compound  space group  system  observed  theory  remark  result
2H-GaS  -  Ru on the S site (RuS), 1/16 substitution  -  r²SCAN+rVV10  -  lattice constant a 3.571 angstrom; unit-cell parameter c 15.02 angstrom; ⟨d_NN⟩ (dopant site, 3-fold coordination) 2.517 angstrom; ΔV/V (per-atom volumes) -3.665 %
CaMoF₅  C2/c, #15  -  -  r²SCAN+U  -  opposite-spin valence band edge below the VBM 3.14 eV; energy of the other spin channel's band edge above the conduction band minimum 0.33 eV
NiAs-type BaO  -  -  BaO (rocksalt, Fm-3m): band gap 4.0 eV  r²SCAN+rVV10  -  calculated band gap 2.9 eV
Cs₃AcSb₂O₈  P-3m1, #164  -  -  r²SCAN  -  m_e* (∥ ab) 0.50 mₑ; electron effective mass along c 0.46 mₑ
Sr₂CoO₃H  Immm, #71  -  -  r²SCAN  -  B_0 98 GPa
In2PaBr6  P21/c  -  -  r²SCAN+rVV10  -  In rms displacement from equilibrium along a, ⟨u_a²⟩^(1/2), at 298 K 0.241 angstrom; b-axis RMS displacement of In at 298 K 0.240 angstrom; rms displacement of In along c at 298 K 0.247 angstrom; Pa rms displacement from equilibrium along a, ⟨u_a²⟩^(1/2), at 298 K 0.167 angstrom; b-axis RMS displacement of Pa at 298 K 0.179 angstrom; rms displacement of Pa along c at 298 K 0.160 angstrom
Li₂V₂O₅F₂  Cc, #9  -  -  r²SCAN  -  energy above the convex hull 72 meV per atom; cohesive energy E_c 5.24 eV/atom; density 3.12 g/cc
Ti₂Nb₂CN₃  Imm2, #44  -  -  OFR2  -  average DOS within approximately ±0.2 eV of the Fermi level 0.407 states/eV per atom
Zr–BeTe (001) interface  -  -  -  r²SCAN with HSE06 band edges  this method failed a lab check: a barrier's change between two contacts on one III–V crystal; this method failed a lab check: a barrier's change between two nitrides or other such compounds on Si or Ge  n-type Schottky barrier 1.89 eV; p-type Schottky barrier 0.522 eV
wurtzite AlN  P6₃mc, #186  vacancy-Zr pair (VAl–ZrAl)  -  r²SCAN  -  lowest energy found relative to the nearest-neighbour configuration for defects 4.37 Å apart in charge state -2 0.97 eV
AuBe5  F-43m  -  -  r²SCAN  -  interband ε_2 at 0.5 eV 0.00; interband ε_2 at 0.75 eV 0.00; interband ε_2 at 1 eV 1.0; interband ε_2 at 1.25 eV 3.6; interband ε_2 at 1.5 eV 5.4; interband ε_2 at 2 eV 8.1
Zr₂N₂Se  P6₃/mmc, #194  +1% (0001) biaxial strain  -  r²SCAN  -  minimum optical phonon frequency ω_min at the Γ point (imaginary modes negative) 71.16 1/cm